DFT results

Formula & Space group & Theory & Remark & Result \\
\hline
VMn3O8 & Pmmm & MACE-MPA-0 (machine-learned potential) & - & unit cell volume (Z = 1) 120.7 Å³ \\
Mg₂Ta₂O₇ & C2/m & HSE03+SOC & - & volume of the conventional unit cell 299.0 Å³; number of atoms in the cell 22 \\
NiFeCr₄S₈ & F4̄3m & PBE & not the ground state; doubtful & unit cell volume 963.0 Å³; number of atoms in the cell 56 \\
CsCl & P63/mmc & PET-OMAD-S (machine-learned potential) & - & volume of the conventional unit cell (4 atoms) 201.5 Å³ \\